Computed values

compound	space group	functional	phonon entropy S_ph(50 K) [J/(mol K)]	phonon entropy S_ph(100 K) [J/(mol K)]	phonon entropy S_ph(200 K) [J/(mol K)]	phonon entropy S_ph(298 K) [J/(mol K)]	phonon entropy S_ph(600 K) [J/(mol K)]	phonon entropy S_ph(1000 K) [J/(mol K)]
NaBiO2	C2/c, monoclinic	r²SCAN	15.2	40.8	84.8	117.6	182.4	232.0